1. orthorhombic Au8In2Ge (space group Immm): r2SCAN cell volume 419.5 Å³, number of atoms in the cell 22
2. orthorhombic SiGe (space group I2_12_12_1): PBEsol conventional cell volume 340.5 Å³, number of formula units Z 8
3. tetragonal dipotassium monoxide (K2O) (space group I4/mmm): HSE06 unit cell volume 1097 Å³, number of atoms in the cell 24
4. triclinic CuCoCl3I (space group P1): MACE-MPA-0 (machine-learned potential) unit-cell volume (Z = 1) 190.9 Å³
5. hexagonal Pt6SiGe2 (space group P-6): r2SCAN unit-cell volume (9 atoms) 137.2 Å³, volume per atom 15.25 Å³
6. hexagonal Zr3C (space group P6_322): r²SCAN+rVV10 unit cell volume 152.0 Å³, number of atoms in the cell 8, volume per atom 19.00 Å³
7. hexagonal Al2BN3 (space group P6_3mc): BLYP volume of the conventional unit cell 113.2 Å³, number of formula units Z 2
8. monoclinic TbHfF7 (space group P2_1/m): PBE volume of the conventional unit cell 290.0 Å³, number of atoms in the cell 18, volume per atom 16.11 Å³